DFT results

Ge/Zn0.625Mg0.375S0.6875Se0.3125 on GaAs(110)
functional: HSE06 + SOC
hole barrier from Ge into Zn₀.₆₂₅Mg₀.₃₇₅S₀.₆₈₇₅Se₀.₃₁₂₅: 2.251 eV
calculated band gap of Ge: 0.711 eV
calculated band gap of Zn₀.₆₂₅Mg₀.₃₇₅S₀.₆₈₇₅Se₀.₃₁₂₅: 3.061 eV

BeS [No. 186]
functional: r2SCAN meta-GGA
Raman shift Δν̃ of the most intense peak: 562 cm-1
strongest Raman peak area as % of total spectral area: 41
absolute Raman efficiency of the dominant peak: 50 ×10⁻⁹ per cm per sr
total Raman scattering efficiency S: 120 ×10⁻⁹ per cm per sr
orientationally averaged clamped-ion permittivity: 4.95

Ba₃Sn₁₃ [No. 38]
functional: r2SCAN meta-GGA
5d-projected local density of states at the Fermi level per eV per barium atom: 0.35
5s-projected local density of states at the Fermi level per eV per tin atom: 0.067
5p-projected local density of states at the Fermi level per eV per tin atom: 0.42

B11 TiAu, +1.6% uniaxial deformation along [001]
functional: rev-vdW-DF2
softest optical mode frequency at q = 0 (negative if unstable): 102.7 cm-1